With r2SCAN+rVV10 shifted to the HSE06 gap, we obtain for C2S7Cl6 (P-1) a threshold energy for direct absorption of 1 per micrometer of 3.99 eV, a theoretical E_onset − Eg of 0.11 eV, a threshold energy for direct absorption of 10 per micrometer of 4.12 eV, an absorption coefficient at 589 nm from direct transitions of 0.00 per μm and a limiting efficiency of a 0.5-micrometre-thick solar cell based on the direct absorption spectrum of 0.0 %. Calculations on La2OsRhAs2O2 (P-4m2) with DFT-r2SCAN yield a D(EF) with spin-orbit interaction of 0.17 per eV per atom. Calculations on zirconium disilicide (P6222) with DFT-r2SCAN yield a rigidity modulus of 103 GPa, an elastic modulus of 247 GPa, a Poisson ratio of 0.20, a crystallographic density Dx of 4.91 g cm⁻³, a B of 135 GPa and a universal anisotropy factor AU of 0.18. Measurements on ZrSi2 (C49, Cmcm) find a density of 4.91 g/cm³ (calculated from X-ray cell). Measurements on ZrSi2 (Cmcm) find a Young's modulus of 259.97 GPa and a Poisson's ratio of 0.22. With r2SCAN and PBEsol+U, we obtain for stannite copper iron tin sulphide a ν of the strongest IR band of 325 cm^-1, an intensity of the strongest IR band of 484 km/mol, an infrared intensity sum of 1268 km/mol and a highest infrared-active longitudinal optical mode frequency of 339 cm^-1.